Computed values

formula & symmetry & system & method & result \\
\hline
CaWO4 & I41/a & - & r²SCAN & rms displacement at 298 K (Ca, c) 0.083 Å; rms displacement at 298 K (Ca, perpendicular to c) 0.086 Å; rms displacement at 298 K (W, c) 0.087 Å; rms displacement at 298 K (W, perpendicular to c) 0.071 Å; rms displacement at 298 K (O, c) 0.098 Å; rms displacement at 298 K (O, perpendicular to c) 0.096 Å \\
InRh$_{4}$Fe$_{3}$ & #123 & - & r²SCAN & elastic constant (C11) 316 GPa; elastic constant (C12) 108 GPa; elastic constant (C13) 174 GPa; elastic constant (C33) 245 GPa; elastic constant (C44) 103 GPa; elastic constant (C66) 43.1 GPa \\
BiGaO3 & P4mm & holes & r2SCAN + SOC & highest power factor over relaxation time (300 K) 12 ×10¹⁰ W/(m K² s); highest power factor over relaxation time (600 K) 35 ×10¹⁰ W/(m K² s); highest power factor over relaxation time (900 K) 59 ×10¹⁰ W/(m K² s) \\
CuTi$_{2}$B$_{2}$ & #65 & - & r²SCAN & quadrupole coupling size (Cu) 16.6 MHz; highest NQR line (Cu) 9.04 MHz; field gradient Vzz (B) 0.37 ×10²¹ V/m²; field gradient's asymmetry (B) 0.35; quadrupole coupling size (B) 0.363 MHz; highest NQR line (B) 0.185 MHz \\
SnCrAgCl$_{6}$ & #149 & - & r2SCAN+U+rVV10 shifted to the HSE06 gap & calculated onset above band gap 0.28 eV; onset of direct absorption at 10 per μm 2.69 eV; direct absorption at 589 nm 0.00 per μm; efficiency of an ideal solar cell 0.5 μm thick by direct absorption 13.2 % \\
GeV2O6 & C2/m & - & r2SCAN+U & bulk modulus 190 GPa \\
TcRa$_{3}$O$_{6}$ & #12 & - & r²SCAN & formation energy -2.4 eV per atom \\
UCs$_{2}$SBr$_{5}$ & #107 & - & r2SCAN+U shifted to the HSE06 gap & refractive index at long wavelengths 1.88; electronic permittivity 3.53; refractive index at 589 nm 1.96; birefringence at long wavelengths 0.111; birefringence at 589 nm 0.147; Abbe number 13 \\